NbWSe2Te2 (P3m1, no. 156)
functional: PBEsol+DMFT
electronic heat capacity coefficient γ: 11.346 mJ/(mol K²)

LaPdPtGe2 (I-4m2, no. 119)
functional: PBEsol+DMFT
electronic heat capacity coefficient γ: 6.610 mJ/(mol K²)

vanadium sesquioxide (V2O3) (P-1, no. 2)
functional: r²SCAN+U
vibrational entropy (50 K): 2.0 J/(mol K)
vibrational entropy (100 K): 13.0 J/(mol K)
vibrational entropy (200 K): 46.5 J/(mol K)
vibrational entropy (298 K): 79.5 J/(mol K)
vibrational entropy (600 K): 153.5 J/(mol K)
vibrational entropy (1000 K): 214.0 J/(mol K)
experimental value: V2O3 (R-3c): standard entropy = 98.8 J/(mol K) (298 K)

V2PdAgS4 (P-3m1, no. 164)
functional: PBEsol+DMFT
electronic heat capacity coefficient γ: 11.744 mJ/(mol K²)

W3VCN (Imm2, no. 44), +3% biaxial strain in the (010) plane, other dimensions held
functional: PBEsol+DMFT
electronic heat capacity coefficient γ: 6.300 mJ/(mol K²)

Sc3MgFe2 (P4/mmm)
functional: r²SCAN
energy above hull: 102 meV/atom
cohesive energy: 3.85 eV/atom
states at Fermi level: 0.57 per eV per atom
unenhanced Sommerfeld coefficient: 8.10 mJ/(mol K²)
density: 3.89 g/cm³

YGaSi (P3m1, no. 156)
functional: r²SCAN
energy above hull: 28 meV/atom
cohesive energy: 4.58 eV/atom
states at Fermi level: 0.16 per eV per atom
unenhanced Sommerfeld coefficient: 1.14 mJ/(mol K²)
density: 5.24 g/cm³

ordered Hf0.5Zr0.5C (R-3m, no. 166)
functional: r²SCAN
energy above hull: 2 meV/atom
cohesive energy: 7.86 eV/atom
states at Fermi level: 0.12 per eV per atom
unenhanced Sommerfeld coefficient: 0.58 mJ/(mol K²)
density: 9.54 g/cm³
formation energy with spin-orbit coupling: -1.042 eV/atom